Simulation summary

| compound | space group | method | result |
|---|---|---|---|
| NH4VO(PO4)·H2O | P21 | r2SCAN+U+rVV10 | 2p-projected electron count per N site in the occupied bands 4.2; normalized first moment of the occupied N 2p projected density of states about the VBM -7.61 eV; 1s-projected electron count per H site in the occupied bands 0.4; normalized first moment of the occupied H 1s projected density of states about the VBM -8.04 eV; 3d-projected electron count per V site in the occupied bands 3.0; normalized first moment of the occupied V 3d projected density of states about the VBM -3.25 eV |
| Ta₃SBr₄Cl₃ | P3m1 | r2SCAN+rVV10 | 5d-projected electron count per Ta site in the occupied bands 3.7; normalized first moment of the occupied Ta 5d projected density of states about the VBM -2.78 eV; 3p-projected electron count per S site in the occupied bands 4.3; normalized first moment of the occupied S 3p projected density of states about the VBM -3.41 eV; 4p-projected electron count per Br site in the occupied bands 5.3; normalized first moment of the occupied Br 4p projected density of states about the VBM -3.59 eV |
| La₂Pt₃Zn₆ | P6̄2m | r²SCAN | 5d-projected electron count per La site in the occupied bands 2.3; centre of gravity of the occupied La 5d states with respect to the Fermi energy -2.95 eV; 4f-projected electron count per La site in the occupied bands 0.2; centre of gravity of the occupied La 4f states with respect to the Fermi energy -2.16 eV; 5d-projected electron count per Pt site in the occupied bands 9.2; centre of gravity of the occupied Pt 5d states with respect to the Fermi energy -3.43 eV |
| Co7Ni5 | Pmm2 | r²SCAN | 3d-projected electron count per Co site in the occupied bands 7.7; centre of gravity of the occupied Co 3d states with respect to the Fermi energy -2.94 eV; 3d-projected electron count per Ni site in the occupied bands 8.8; centre of gravity of the occupied Ni 3d states with respect to the Fermi energy -2.37 eV |
| HgZnS2 | Pmn21 | r²SCAN | 5d-projected electron count per Hg site in the occupied bands 10; normalized first moment of the occupied Hg 5d projected density of states about the VBM -6.43 eV; 3d-projected electron count per Zn site in the occupied bands 10; normalized first moment of the occupied Zn 3d projected density of states about the VBM -6.44 eV; 3p-projected electron count per S site in the occupied bands 5.1; normalized first moment of the occupied S 3p projected density of states about the VBM -2.78 eV |
| Co₂NiPd₆ | Fmmm | r²SCAN | 3d-projected electron count per Co site in the occupied bands 7.6; centre of gravity of the occupied Co 3d states with respect to the Fermi energy -2.76 eV; 3d-projected electron count per Ni site in the occupied bands 8.7; centre of gravity of the occupied Ni 3d states with respect to the Fermi energy -2.01 eV; 4d-projected electron count per Pd site in the occupied bands 9.3; centre of gravity of the occupied Pd 4d states with respect to the Fermi energy -2.90 eV |
| Eu3Ga5 | Cmcm | r²SCAN | 4p-projected electron count per Ga site in the occupied bands 2.0; centre of gravity of the occupied Ga 4p states with respect to the Fermi energy -2.48 eV |
| Sr₃Ni₂Si₃ | Cmcm | r²SCAN | 3d-projected electron count per Ni site in the occupied bands 9.0; centre of gravity of the occupied Ni 3d states with respect to the Fermi energy -2.04 eV; 3p-projected electron count per Si site in the occupied bands 3.5; centre of gravity of the occupied Si 3p states with respect to the Fermi energy -2.49 eV |
| PrZr₃F₁₅ | R3m | r²SCAN | 5d-projected electron count per Pr site in the occupied bands 0.9; normalized first moment of the occupied Pr 5d projected density of states about the VBM -2.86 eV; 4d-projected electron count per Zr site in the occupied bands 1.4; normalized first moment of the occupied Zr 4d projected density of states about the VBM -2.94 eV; 2p-projected electron count per F site in the occupied bands 5.5; normalized first moment of the occupied F 2p projected density of states about the VBM -1.77 eV |
| LaGaSe₂ | P2₁/m | r2SCAN+rVV10 | 4p-projected electron count per Se site in the occupied bands 4.5; normalized first moment of the occupied Se 4p projected density of states about the VBM -2.95 eV |
| CoNi₆Zn₃ | P2₁/m | r²SCAN | 3d-projected electron count per Co site in the occupied bands 7.7; centre of gravity of the occupied Co 3d states with respect to the Fermi energy -2.76 eV; 3d-projected electron count per Ni site in the occupied bands 8.9; centre of gravity of the occupied Ni 3d states with respect to the Fermi energy -1.91 eV; 3d-projected electron count per Zn site in the occupied bands 10; centre of gravity of the occupied Zn 3d states with respect to the Fermi energy -7.41 eV |
| Mg₁₂Ga₆Sn | R3̄ | r²SCAN | 4s-projected electron count per Ga site in the occupied bands 1.6; centre of gravity of the occupied Ga 4s states with respect to the Fermi energy -5.93 eV; 4p-projected electron count per Ga site in the occupied bands 3.0; centre of gravity of the occupied Ga 4p states with respect to the Fermi energy -2.89 eV; 5s-projected electron count per Sn site in the occupied bands 1.8; centre of gravity of the occupied Sn 5s states with respect to the Fermi energy -7.68 eV |